Calculated properties

Crystal & Space group & Theory & Result \\
\hline
SrAl4O7 & C2/c & r²SCAN & effective hole mass along the crystallographic c axis 0.69 m0 \\
Na2S2O7 (sodium pyrosulfate) & #2 & r²SCAN & hole mass along an axis tilted 14° from [011] 7.4 m0; hole mass along an axis tilted 16° from [10−1] 11 m0; hole mass along an axis tilted 21° from [1−10] 13 m0 \\